DFT results

[DFT-r2SCAN] NiCN2 in P63/mmc, at 600 K: lattice thermal conductivity = 7.7 W/(m K), isotopically pure lattice thermal conductivity = 7.8 W/(m K), lattice thermal conductivity in 100 nm grains = 6.2 W/(m K), lattice thermal diffusivity = 2.2 mm²/s, isochoric heat capacity = 3.52 MJ/(m³ K), heat capacity weighted anharmonic linewidth percent of frequency = 5.7
[r2SCAN + SOC] ZnSb2F12 in P-1, holes (remark: The holes are so heavy that they may hop rather than move in bands, which the calculation assumes): highest power factor over relaxation time (300 K) = 9.3 ×10¹⁰ W/(m K² s), highest power factor over relaxation time (600 K) = 8.8 ×10¹⁰ W/(m K² s), highest power factor over relaxation time (900 K) = 7.9 ×10¹⁰ W/(m K² s)
[DFT-r2SCAN] intermetallic WFe3 in Fm-3m: theoretical band gap = 0.0 eV
[DFT-HSE06] MgCd3Te4 in P-43m: theoretical band gap = 2.0 eV
[DFT-r2SCAN] tetragonal perovskite lead(II) titanate: distance to the next valence band = 2.11 eV
[DFT-r2SCAN] intermetallic Fe5Co2 in C2/m: elastic constant (C46) = 0.6 GPa
[r2SCAN+rVV10 and r2SCAN] Hg3H2As2O8 in C2/c: electron Frohlich coupling = 2.61, electron polaron binding = 108 meV, electron polaron mass = 1.2 m_e, hole Frohlich coupling = 3.56, hole polaron binding = 152 meV, hole polaron mass = 3.3 m_e
[DFT-r2SCAN] ordered Ba0.25Ca0.75CO3 in R32: largest electrons' part of the Pockels coefficient = 0.79 pm/V